PET-OMAD-S+D3(BJ) (machine-learned potential) run on W4S3Se5 (space group P3m1) finished: unit cell volume = 215.1 Å³, number of atoms in the cell = 12, volume per atom = 17.93 Å³
SevenNet-0 (machine-learned potential) run on HfGeO4 (space group P-42_1m) finished: unit cell volume = 134.8 Å³, number of formula units Z = 2
PET-OMat-S (machine-learned potential) run on HfZrLiZn (space group P4mm) finished: unit cell volume (4 atoms) = 73.34 Å³, volume per atom = 18.34 Å³
r²SCAN+U run on SrMnSeO6 (space group P312) finished: unit cell volume (9 atoms) = 113.0 Å³, volume per atom = 12.55 Å³
SOGGA run on TaRh (space group Pmma) finished: unit cell volume (Z = 6) = 183.4 Å³
mBEEF run on D022 TaAl3 finished: unit cell volume = 123.1 Å³, number of atoms in the cell = 8
DFT-r2SCAN run on Sr2AuSi3 (space group Fmmm) finished: unit cell volume (Z = 8) = 1131 Å³, volume per atom = 23.57 Å³
MEAM (force field) run on MnFe (space group P4/mmm) finished: unit cell volume = 24.17 Å³, number of formula units Z = 1
SCAN+rVV10 run on Te2P2Se (space group C2/m) finished: unit cell volume (10 atoms) = 244.1 Å³, volume per atom = 24.41 Å³
DFT-r2SCAN run on PdAu3Sn6 (space group P3m1) finished: unit cell volume (10 atoms) = 236.1 Å³
DFT-r2SCAN run on rock-salt HfC (space group Fm-3m) finished: unit cell volume = 99.52 Å³, number of atoms in the cell = 8
DFT-PBEsol run on Ba2MgSeO6 (space group Fm-3m) finished: unit cell volume = 498.9 Å³, number of atoms in the cell = 40, volume per atom = 12.47 Å³
DFT-PBEsol run on hexagonal CdTe finished: unit cell volume = 136.9 Å³, number of formula units Z = 2, volume per atom = 34.23 Å³
DFT-r2SCAN run on Au3Zn (space group P-6m2) finished: unit cell volume (4 atoms) = 67.09 Å³
r²SCAN+D3(BJ) run on Nb3TeCl7 (space group P3m1) finished: unit cell volume (Z = 1) = 270.1 Å³, volume per atom = 24.55 Å³
DFT-r2SCAN run on Fe2CoSn (space group Cmcm) finished: unit cell volume = 225.4 Å³, number of atoms in the cell = 16
SCAN run on SiGe (space group Imm2) finished: unit cell volume (12 atoms) = 255.5 Å³
SevenNet-0 (machine-learned potential) run on NbMo2Al (space group P4/mmm) (remark: doubtful: it relaxed to a cell whose proportions differ from the given one's by over 8%) finished: unit cell volume (Z = 1) = 65.62 Å³, volume per atom = 16.41 Å³
BEEF-vdW run on RbMnP (space group P4/nmm) (remark: doubtful: this method may have relaxed the cell to another structure than the given one) finished: unit cell volume = 185.0 Å³, number of atoms in the cell = 6
DFT-r2SCAN run on Sc2BN3 (space group P-3m1) finished: unit cell volume = 56.65 Å³, number of atoms in the cell = 6, volume per atom = 9.441 Å³
DFT-r2SCAN run on Gd3Mo6SbO24 (space group P1) finished: unit cell volume = 474.6 Å³, number of atoms in the cell = 34
DFT-PBEsol run on Li13Sn5 (space group P-3m1) finished: unit cell volume (18 atoms) = 315.3 Å³, volume per atom = 17.52 Å³
r²SCAN+D4 run on Ta2NbS6 (space group C2/m) finished: unit cell volume (18 atoms) = 365.8 Å³
DFT-PBEsol run on fcc Sb finished: unit cell volume (4 atoms) = 104.8 Å³
DFT-PBEsol run on Zn2MoO4(SeO3) (space group P21) finished: unit cell volume = 305.6 Å³, number of atoms in the cell = 22, volume per atom = 13.89 Å³
DFT-r2SCAN run on EuAlTeO6 (space group P312) finished: unit cell volume (Z = 1) = 110.3 Å³
DFT-r2SCAN run on B2 CoSi finished: unit cell volume = 21.08 Å³, number of formula units Z = 1
MACE-MPA-0 (machine-learned potential) run on YNdO3 (space group P3m1) finished: unit cell volume = 73.98 Å³, number of formula units Z = 1
MACE-MPA-0 (machine-learned potential) run on V4CoRh5Pt2 (space group C2/m) finished: unit cell volume (Z = 2) = 333.1 Å³, volume per atom = 13.88 Å³
DFT-r2SCAN run on CaIrPdSi2 (space group I-4m2) finished: unit cell volume (10 atoms) = 169.4 Å³
DFT-PBEsol run on HfTa4Mo (space group P-1) finished: unit cell volume = 106.6 Å³, number of formula units Z = 1
DFT-r2SCAN run on Ti2TaMoCo12 (space group Fmm2) (remark: doubtful) finished: unit cell volume = 761.3 Å³, number of formula units Z = 4